## Sr₂RhGe₂ in C2/m, #12
r²SCAN results
L* value: 72
redness (a*): -1
CIELAB b* (+ yellow, − blue): 5
C*ab: 5

## Au₈InGe₂ in C2/m, #12
r²SCAN results
L* value: 88
redness (a*): 0.00
CIELAB b* (+ yellow, − blue): 2
C*ab: 2

## Y3Ni2Rh2Si4 in Immm
r²SCAN results
L* value: 74
redness (a*): 0.00
CIELAB b* (+ yellow, − blue): 7
C*ab: 7

## La₃Ru in Pnma, #62
r²SCAN results
L* value: 81
redness (a*): -1
CIELAB b* (+ yellow, − blue): 2
C*ab: 2

## Ba₂PtZn₇ in P4̄m2, #115
r²SCAN results
L* value: 83
redness (a*): 2
CIELAB b* (+ yellow, − blue): 3
C*ab: 4

## Rh₂CoSb in I4/mmm, #139
r²SCAN results
L* value: 79
redness (a*): -2
CIELAB b* (+ yellow, − blue): 0.00
C*ab: 2

## NiPt₂ in I4/mmm, #139
r²SCAN results
L* value: 87
CIELAB b* (+ yellow, − blue): 3
C*ab: 3

## BaCu₂As₂ in P4/nmm, #129
r²SCAN results
L* value: 61
redness (a*): 3
CIELAB b* (+ yellow, − blue): -13
C*ab: 13

## SmCuAl in P-62m
r²SCAN results
L* value: 79
redness (a*): -1
CIELAB b* (+ yellow, − blue): 2
C*ab: 2

## LaInBi₂ in P4/mmm, #123
r2SCAN+rVV10 results
L* value: 78
redness (a*): 2
CIELAB b* (+ yellow, − blue): 2
C*ab: 3

## Ca₂MgSn₉ in P4/mmm, #123
r²SCAN results
L* value: 94
redness (a*): -1
CIELAB b* (+ yellow, − blue): 3
C*ab: 3

## Ca₂PtP₂ in C2/m, #12
r²SCAN results
L* value: 65
redness (a*): 2
CIELAB b* (+ yellow, − blue): 0.00
C*ab: 2

## Ca₃GaN in Pm3̄m, #221
r²SCAN results
L* value: 55
redness (a*): -1
CIELAB b* (+ yellow, − blue): 14
C*ab: 14

## La₅YAg₆ in Cmmm, #65
r²SCAN results
L* value: 75
redness (a*): -4
CIELAB b* (+ yellow, − blue): 3
C*ab: 5

## NiCo3Se8 in C2/m
r2SCAN+rVV10 results
L* value: 76
redness (a*): 0.00
CIELAB b* (+ yellow, − blue): 0.00
C*ab: 1

## Ca₅MgAg₆ in Immm, #71
r²SCAN results
L* value: 88
redness (a*): 2
CIELAB b* (+ yellow, − blue): 6
C*ab: 6

## Np₂AmO₆ in P3̄m1, #164
r2SCAN+U results
L* value: 47
redness (a*): 2
CIELAB b* (+ yellow, − blue): 3
C*ab: 4

## LaPdAlSi2 in I-4m2
r²SCAN results
L* value: 74
redness (a*): 0.00
CIELAB b* (+ yellow, − blue): -5
C*ab: 5

## La₄Ni₃Sb₈ in P4̄m2, #115
r2SCAN+rVV10 results
L* value: 72
redness (a*): -1
CIELAB b* (+ yellow, − blue): 5
C*ab: 5

## La₄Ni₃Cu in Pmm2, #25
r²SCAN results
L* value: 80
redness (a*): 0.00
CIELAB b* (+ yellow, − blue): 2
C*ab: 2

## La₂NiAgC in P4/mmm, #123
r²SCAN results
L* value: 79
redness (a*): -9
CIELAB b* (+ yellow, − blue): 8
C*ab: 12

## MnFe in Imma
r²SCAN results
L* value: 80
redness (a*): 3
CIELAB b* (+ yellow, − blue): 2
C*ab: 4

## Ca₂YCu₂ in P4/mbm, #127
r²SCAN results
L* value: 82
redness (a*): -1
CIELAB b* (+ yellow, − blue): 7
C*ab: 7

## La₅PtGe₂ in Pbam, #55
r²SCAN results
L* value: 76
redness (a*): 0.00
CIELAB b* (+ yellow, − blue): 5
C*ab: 5

## Ca₆RhAg₂ in P6̄2m, #189
r²SCAN results
L* value: 82
redness (a*): -1
CIELAB b* (+ yellow, − blue): 6
C*ab: 6

## Pd₃Bi in I4/mmm, #139
r²SCAN results
L* value: 82
redness (a*): 0.00
CIELAB b* (+ yellow, − blue): 3
C*ab: 3

## Zr5PdZn4 in P4/mmm
r²SCAN results
L* value: 80
redness (a*): -3
CIELAB b* (+ yellow, − blue): 5
C*ab: 5

## YNi₃ZnAl in P2/m, #10
r²SCAN results
L* value: 81
redness (a*): -2
CIELAB b* (+ yellow, − blue): 7
C*ab: 7

## SrScPt2Ga in I-4m2
r²SCAN results
L* value: 72
redness (a*): -6
CIELAB b* (+ yellow, − blue): 8
C*ab: 10

## Ba₂Au₄GaSn₃ in P4̄m2, #115
r²SCAN results
L* value: 79
redness (a*): 1
CIELAB b* (+ yellow, − blue): 6
C*ab: 6

## Sr₂BiZrO₆ in P2₁/c, #14
r²SCAN results
L* value: 54
redness (a*): -20
CIELAB b* (+ yellow, − blue): 25
C*ab: 32

## Ni₃PS in P2₁/m, #11
r²SCAN results
L* value: 76
redness (a*): 0.00
CIELAB b* (+ yellow, − blue): 7
C*ab: 7